DFT (PBEsol) predicts that BaLiAs (P6₃/mmc) (remark: doubtful) has an electron band mass of 0.37 m0.
DFT (PBEsol) predicts that wurtzite aluminum nitride (+3% uniaxial strain along [11-20], other dimensions held) has an electron band mass of 0.29 m0.
DFT (PBE) gives KSe₃Br (R3m) (remark: doubtful) an electron band mass of 2.07 m0.
DFT-LDA predicts that SiGe (P-6m2) has an electron band mass of 0.38 m0.
DFT (PBEsol) gives AlYScN₃ (P3m1) (remark: doubtful: the gap is so narrow that the bands may be inverted) an electron band mass of 0.27 m0.
DFT (PBEsol) predicts that rock-salt barium selenide (-1% uniaxial strain along [110]) (remark: doubtful) has an electron band mass of 0.39 m0.
In the lab, unstrained C (diamond, Fd-3m) shows an electron mass of 0.386 m_e (single crystal, conductivity, time-resolved cyclotron resonance). revPBE predicts that carbon (Fd-3m) (+1% biaxial strain in the (001) plane) has an electron band mass of 0.40 m0.
DFT (PBEsol) predicts that ZnBeS₂ (P3m1) (+2% uniaxial strain along [0001]) has an electron band mass of 0.48 m0.
GLLB-SC predicts that SnGe3Se4 (Pm) has an electron band mass of 0.24 m0.
BLYP predicts that TiSiC₂ (P-4m2) (+2% biaxial strain in the (110) plane) has an electron band mass of 0.52 m0.
r²SCAN+D4 predicts that LaOCl (P4/nmm) has an electron band mass of 0.75 m0.
Experimentally, unstrained CaO (phase not stated) has an electron mass of 0.5 m_e (700 K, Hall mobility). rev-vdW-DF2 gives rock-salt calcium oxide (-1.6% uniaxial strain along [111]) an electron band mass of 0.55 m0.